First-principles data

With r2SCAN+U, we obtain for F8Na2PbU (Pmmm) an electron occupation of the 5f subshell per uranium atom of 2.6, an occupied U 5f band center relative to the valence band maximum of -1.08 eV, an electron occupation of the 2p subshell per fluorine atom of 5.6 and an occupied F 2p band center relative to the valence band maximum of -4.31 eV. Calculations on AlMg11Sr (C2/m) with r2SCAN meta-GGA yield an electron occupation of the 3p subshell per aluminum atom of 3.7 and an occupied Al 3p band center relative to the Fermi level of -2.44 eV.